Computed values

Fe2CoCu [P2/m]
functional: PET-OMat-S (machine-learned potential)
unit cell volume: 45.99 Å³
number of atoms in the cell: 4

Ag4SbSe [P4/mmm]
functional: r²SCAN
unit-cell volume: 133.9 Å³
number of atoms in the cell: 6

SbSe [R-3m]
functional: rev-vdW-DF2
cell volume (hexagonal axes, Z = 18): 1016 Å³

Ba2YbTaO6 [Fm-3m]
functional: r²SCAN+rVV10
cell volume V (40 atoms): 586.8 Å³
volume per atom: 14.67 Å³

LaNiCu4 [Cmmm]
functional: r²SCAN
volume of the conventional unit cell: 181.3 Å³
number of atoms in the cell: 12
volume per atom: 15.11 Å³

KNa2Mg2Sb4 [P4/nmm]
functional: r²SCAN
cell volume V: 530.8 Å³
number of atoms in the cell: 18
volume per atom: 29.49 Å³

KTaSe3 [Pnma]
functional: r²SCAN
cell volume V: 536.0 Å³
number of atoms in the cell: 20

Cs2CuNbTe4 [Pca21]
functional: r²SCAN
unit cell volume: 1321 Å³
number of formula units Z: 4

SrAu2ZnGa [I-4m2]
functional: r²SCAN
cell volume (10 atoms): 215.4 Å³
volume per atom: 21.54 Å³

Cu12Fe17RuO40 [C2/m]
functional: r²SCAN
conventional cell volume: 1469 Å³
number of formula units Z: 2
volume per atom: 10.49 Å³

V4NiGeC2 [P-6m2]
functional: r²SCAN
unit-cell volume: 90.00 Å³
number of formula units Z: 1

defect chalcopyrite mercury indium selenide
functional: r²SCAN+D4
volume of the unit cell: 404.2 Å³
number of atoms in the cell: 14

Ti2Pt2InBi [I-42d]
functional: AM05
cell volume V (24 atoms): 482.3 Å³

B2 caesium chloride
functional: r²SCAN
unit cell volume (2 atoms): 70.98 Å³

HfNb2MoB4 [C2/m]
functional: SevenNet-l3i5 (machine-learned potential)
unit cell volume: 201.6 Å³
number of atoms in the cell: 16

Pt3B [P6322]
functional: PBEsol
unit cell volume: 107.5 Å³
number of atoms in the cell: 8